First-principles data

WMoCo₈Al₂ (space group P3m1, no. 156)
functional: DFT (PBEsol)
remark: another spin order may be lower
magnetic moment: 1.75 μB per formula unit